Computed values

With GGA-PBEsol, we obtain for B11 TiAu in P4/nmm (+2.25% shear strain between [110] and [001]) a softest optical mode frequency at q = 0 (negative if unstable) of 103.9 cm-1.